Crystal & Space group & Method & Result \\
\hline
Si3C & Imm2 & GFN1-xTB (tight binding) & unit cell volume (Z = 4) 258.5 Å³ \\
tetragonal PtCu & P4/nmm, no. 129 & PBEsol & unit cell volume 52.88 Å³; number of formula units Z 2 \\
NbMoSe3Te & P3m1 & r²SCAN+D3(BJ) & conventional cell volume 134.4 Å³; number of formula units Z 1 \\
tetragonal Ag₂Cu₂TiS₄ & I-42m, no. 121 & r²SCAN+SOC & unit cell volume (Z = 2) 357.0 Å³ \\
C15 Laves phase BaPd₂ & Fd-3m, no. 227 & r2SCAN & unit cell volume 514.6 Å³; number of atoms in the cell 24; volume per atom 21.44 Å³ \\
TiTaRu2 & P4/mmm & PET-OMat-S (machine-learned potential) & cell volume V (4 atoms) 61.06 Å³ \\
CeNi2B2C & I4/mmm & r2SCAN & unit-cell volume (Z = 2) 133.3 Å³ \\
tetragonal BaRuB & P4/nmm, no. 129 & PBEsol & volume of the conventional unit cell (6 atoms) 151.2 Å³; volume per atom 25.20 Å³ \\